First-principles data

La2MgRh0.25Ti0.75O6 [P21/c], random alloy
functional: r2SCAN
mean first-shell distance R for Rh–O pairs: 2.00 Å
mean first-shell distance R for Ti–O pairs: 1.96 Å

BaSn0.75Nb0.25O3 [#221], random substitutional alloy
functional: r2SCAN
mean first-shell distance R for Nb–O pairs: 2.05 Å
mean first-shell distance R for Sn–O pairs: 2.08 Å